Calculated properties

| formula | symmetry | system | method | Schottky barrier for electrons against GaN(10−10) by r2SCAN with HSE06's edges [eV] | Schottky barrier for holes against GaN(10−10) by r2SCAN with HSE06's edges [eV] |
|---|---|---|---|---|---|
| HfRu2PtIn2 | P4/mmm, No. 123 | partner: GaN(10-10) | r²SCAN with HSE06's edges | 1.68 | 1.52 |